Computed values

Q: What does DFT-PBEsol give for BaAgSb in P-6m2?
A: The lowest optical phonon at the zone centre (negative if imaginary) is 64.90 cm⁻¹, the mean linear thermal expansion coefficient at 300 K is 15.13 10⁻⁶/K, the thermal expansion coefficient across the c axis at 300 K is 11.82 10⁻⁶/K, the thermal expansion coefficient along the c axis at 300 K is 21.76 10⁻⁶/K, the mean Grüneisen parameter at 300 K is 1.500 and the heat capacity at constant pressure at 300 K is 75.21 J/(mol K).